Simulation summary

Formula, Space group, Theory, Volume of the unit cell [Å³], Number of formula units Z, Volume per atom [Å³]
triclinic Li16Tl15Zn16AuS32, "P1, no. 1", r2SCANh, 1688, 1, 21.10